Calculated properties

DFT-HSE06 run on sperrylite (platinum diarsenide), H interstitial finished: transition level ε(+1/0) measured from the VBM = 0.61 eV, transition level ε(+1/0) measured down from the CBM = 0.00 eV